Computed values

| Crystal | System | Functional | Direction-averaged CLTE at 300 K [ppm/K] | Grüneisen parameter at 300 K | Isobaric heat capacity at 300 K [J/(mol K)] | Entropy at 298.15 K [J/(mol K)] | measured |
|---|---|---|---|---|---|---|---|
| B1 lithium fluoride (LiF) | at p = 5 GPa | GGA-PBE | 25.51 | 1.598 | 41.20 | 33.56 | LiF (Fm-3m) at ambient pressure: linear thermal expansion coefficient 37 10⁻⁶/K (273 to 373 K), heat capacity 40.16 J/(mol K); LiF (cubic, Fm-3m) at ambient pressure: standard entropy 35.9 J/(mol K) (298 K); LiF (rock-salt, Fm-3m) at ambient pressure: Grüneisen parameter 1.64 (thermodynamic, from thermal expansion, compressibility and specific heat) |